First-principles data

compound & symmetry & case & functional & result \\
\hline
monoclinic In₂Ga₃As₃Sb₂ & #8 & - & PBEsol & polycrystalline shear modulus in the Voigt-Reuss-Hill approximation 30.34 GPa; Young's modulus (Voigt–Reuss–Hill average) 76.96 GPa; polycrystalline Poisson's ratio ν (Hill average) 0.268; Vickers hardness HV from an empirical formula 4.581 GPa; polycrystalline longitudinal sound velocity 4.149 km/s; aggregate shear-wave velocity VS 2.335 km/s \\
cubic SiC₂N₄ & #224 & +2% biaxial strain in the (001) plane & vdW-DF2 & calculated band gap Eg 3.7 eV \\
hexagonal Mg₃Rh₂PdIn₃ & #189 & - & r²SCAN & plasma energy 4.80 eV; √⟨v_F²⟩ 6.29 ×10⁵ m/s; interconnect figure of merit ρλ 14.1 ×10⁻¹⁶ Ω m²; smallest intraband plasma frequency 3.99 eV; max. plasma freq. 5.16 eV; ρλ along the most favorable axis 12.8 ×10⁻¹⁶ Ω m² \\
Dy7Ir2Te2 & Imm2 & - & r²SCAN & interband contribution to ε2 at 0.5 eV 50; interband contribution to ε2 at 0.75 eV 35; interband contribution to ε2 at 1 eV 31; interband contribution to ε2 at 1.25 eV 27; interband contribution to ε2 at 1.5 eV 19; interband contribution to ε2 at 2 eV 12 \\